First-principles data

Formula, Space group, System, experimental value, Functional, Remark, Result
Zr6Si, Fmmm, -, -, r2SCAN, -, calculated density 6.26 g/cm³; ΔE vs. competing phases 31 meV atom⁻¹; cohesive energy 5.87 eV per atom; DOS(E_F) 0.67 per eV per atom
AlMo4N5, Cm, -, -, r2SCAN, -, calculated density 8.04 g/cm³; ΔE vs. competing phases 223 meV atom⁻¹; cohesive energy 5.55 eV per atom; DOS(E_F) 0.16 per eV per atom
double perovskite barium indium niobate, -, -, -, r2SCAN, -, calculated density 6.70 g/cm³; ΔE vs. competing phases -61 meV atom⁻¹; cohesive energy 5.90 eV per atom
Co3CuKO8, C2/m, -, -, r²SCAN+U, -, calculated density 3.80 g/cm³
amorphous W52Ni37Al11, -, -, -, r2SCAN, a learned potential made the glass, mass density (ρ) 14.359 g/cm³; average coordination number 12.359; bond length (mean) 2.700 Å; formation energy per atom (E_form) 0.141 eV per atom
Sb2S3 (diantimony trisulfide), R-3m, -, "Sb2S3 (Pnma): density = 4.6 g/cm³ (293 K), cohesive energy = 3.12 eV per atom (heats of formation)", r²SCAN+rVV10, -, calculated density 4.63 g/cm³; ΔE vs. competing phases 76 meV atom⁻¹; cohesive energy 3.21 eV per atom
CrZnF4, Cmmm, -, -, r²SCAN+U, -, calculated density 4.44 g/cm³; ΔE vs. competing phases 69 meV atom⁻¹
TiSbO2, P-3m1, -, -, r²SCAN+U+rVV10, -, calculated density 4.89 g/cm³; ΔE vs. competing phases 351 meV atom⁻¹; DOS(E_F) 0.44 per eV per atom
OsAl, Pm-3m, -, density = 13.288 g/cm³ (X-ray), r2SCAN, -, calculated density 13.40 g/cm³; ΔE vs. competing phases 30 meV atom⁻¹; cohesive energy 6.30 eV per atom; DOS(E_F) 0.62 per eV per atom
Sn4FeCd5Mg2O16, C2, -, -, r²SCAN+U, -, calculated density 6.33 g/cm³; ΔE vs. competing phases 21 meV atom⁻¹
PbNb2O6, C2/c, -, PbNb2O6 (phase not stated): density = 6.6 g/cm³ (298 K), r2SCAN, -, calculated density 6.82 g/cm³; ΔE vs. competing phases -15 meV atom⁻¹; cohesive energy 6.22 eV per atom
amorphous As49Ge5Se36.8S9.2, -, -, -, a learned potential, -, mass density (ρ) 4.080 g/cm³; atom density 33.955 atoms/nm³; average coordination number 2.601
NiLi3O3, Pnnm, -, -, r²SCAN+U, -, calculated density 3.16 g/cm³; ΔE vs. competing phases 49 meV atom⁻¹
"amorphous Ta–Al–Ge–O (18.9 at.% Ta, 7.5 at.% Al, 5 at.% Ge and 68.6 at.% O)", -, -, -, r²SCAN+rVV10, a learned potential made the glass, mass density (ρ) 6.34 g/cm³
Mn3VTiZr, R3m, -, -, r2SCAN, -, calculated density 6.27 g/cm³; ΔE vs. competing phases 0 meV atom⁻¹; cohesive energy 4.29 eV per atom; DOS(E_F) 0.54 per eV per atom
Rh2MnZr, P4/mmm, -, -, PBEsol, -, calculated density 9.602 g/cm³; avg. NN distance r_NN 2.727 Å; lattice parameter a 4.142 Å; c 3.547 Å; mean bond length between the Zr site and its 12 nearest neighbours 2.794 Å
AlHf3C, Cmcm, -, -, PBEsol, -, calculated density 11.24 g/cm³; ΔE vs. competing phases -3 meV atom⁻¹; DOS(E_F) 0.56 per eV per atom
Be2RhB, Pnma, -, -, r2SCAN, -, calculated density 6.27 g/cm³; ΔE vs. competing phases 82 meV atom⁻¹; cohesive energy 5.18 eV per atom; DOS(E_F) 0.19 per eV per atom
SnIn, P-3m1, "(2,2) superlattice", -, r2SCAN, -, calculated density 7.239 g/cm³; average distance between In and its 12 nearest neighbours 3.355 Å; average distance between Sn and its 12 nearest neighbours 3.362 Å
Al12Ba3S20, Pmn21, -, -, r2SCAN, -, calculated density 2.82 g/cm³; ΔE vs. competing phases 32 meV atom⁻¹; cohesive energy 4.58 eV per atom
amorphous GeSbSe (atomic ratio Ge:Sb:Se = 29:20:51), -, -, -, r²SCAN+rVV10, a learned potential made the glass, mass density (ρ) 4.90 g/cm³
HgBa2O4, I4/mmm, -, -, r2SCAN, -, calculated density 7.43 g/cm³; ΔE vs. competing phases 154 meV atom⁻¹; cohesive energy 4.01 eV per atom; DOS(E_F) 0.13 per eV per atom
tetragonal barium dioxide, I4/mmm, -, density = 5.43 g/cm³ (tetragonal), r²SCAN+rVV10, -, calculated density 5.73 g/cm³; ΔE vs. competing phases -208 meV atom⁻¹; cohesive energy 4.78 eV per atom
Al4S4TeSe, Imm2, -, -, r2SCAN, -, calculated density 2.920 g/cm³; avg. NN distance r_NN 2.312 Å; lattice parameter a 6.891 Å; b 7.091 Å; c 10.31 Å; average distance between Se and its 2 nearest neighbours 2.342 Å
"amorphous Si–Ca–O–N (23.1 at.% Si, 20.5 at.% Ca, 35.5 at.% O and 20.9 at.% N)", -, -, -, r²SCAN+rVV10, a learned potential made the glass, mass density (ρ) 2.952 g/cm³; modulus of elasticity in tension 109.608 GPa; mean cationic coordination number ⟨CN⟩ 4.973; bond length (mean) 2.114 Å; formation energy per atom (E_form) -2.493 eV per atom
GaNi2Co, P4/mmm, -, -, PBEsol, -, calculated density 9.271 g/cm³; avg. NN distance r_NN 2.484 Å; lattice parameter a 3.513 Å; c 3.570 Å; mean bond length between the Co site and its 12 nearest neighbours 2.498 Å
Al3Sc9O2, P-3m1, -, -, r2SCAN, -, calculated density 3.36 g/cm³; ΔE vs. competing phases 18 meV atom⁻¹; cohesive energy 4.95 eV per atom; DOS(E_F) 0.62 per eV per atom
Y3W2N6, I4/mmm, -, -, r2SCAN, -, calculated density 8.27 g/cm³
ZrTa2C3, P-3m1, -, -, r2SCAN, -, calculated density 11.59 g/cm³; ΔE vs. competing phases 0 meV atom⁻¹; cohesive energy 8.24 eV per atom; DOS(E_F) 0.27 per eV per atom
Mg2Si (dimagnesium silicide), Fm-3m, (110) plane strained biaxially by -1.5%, "unstrained Mg2Si (cubic, Fm-3m): density = 1.94 g/cm³ (298 K)", HSE06, -, calculated density 2.050 g/cm³; avg. NN distance r_NN 2.706 Å; minimum distance from Si to its nearest neighbors 2.706 Å; maximum first-shell Si–neighbour separation r_max 2.739 Å; strain perpendicular to the (110) plane 0.618 %
"amorphous Al–Si–Sc–O (21.7 at.% Al, 9.5 at.% Si, 6.9 at.% Sc and 61.9 at.% O)", -, -, -, a learned potential, -, mass density (ρ) 2.847 g/cm³; atom density 79.667 atoms/nm³; mean cationic coordination number 4.509
La12In3Ga, P4/mmm, -, -, r2SCAN, -, calculated density 6.73 g/cm³